DFT results

As3 In4 Sb1 in P-4m2, tetragonal | r2SCAN+SOC | volume of the unit cell 240.9 Å³ | number of formula units Z 1
Cd5 S2 Te3 in Imm2, orthorhombic | DFT-HSE06 | unit-cell volume (20 atoms) 620.1 Å³